Computed values

compound	symmetry	functional	area-weighted surface energy of the Wulff shape (MLIP-relaxed slabs, no DFT relaxation) [J m-2]	fractional contribution of the dominant facet family to the Wulff surface area, using MLFF-relaxed rather than DFT-relaxed slabs [%]	equilibrium morphology flatness from MLFF-optimised slabs without DFT re-optimisation	equilibrium morphology elongation (slabs optimised with an ML potential, not with DFT)	Wulff shape sphericity (MLIP-relaxed slabs, no DFT relaxation)
intermetallic Fe₂Co₂Al₇	I4/mmm	a learned potential, on slabs that it relaxed and DFT didn't	1.97	35	1.155	1	0.93